First-principles data

r²SCAN+rVV10 with HSE06 band edges run on monoclinic Ba₃Si₂As₄ in C2/c, As vacancy, 8f position, fractional coordinates 0.24, 0.43, 0.25, synthesis conditions most favouring the defect (remark: further charges may be stable) finished: defect formation energy at the valence band maximum (q = +3) = 0.65 eV, defect formation energy at the valence band maximum (q = +2) = 0.85 eV, defect formation energy at the valence band maximum (q = +1) = 1.01 eV, defect formation energy at the valence band maximum (q = 0) = 2.32 eV
r²SCAN run on cubic ordered Ta₀.₅Nb₀.₅ in Fd-3m finished: lowest Γ-point phonon frequency excluding acoustic modes (imaginary reported as negative) = 139.6 1/cm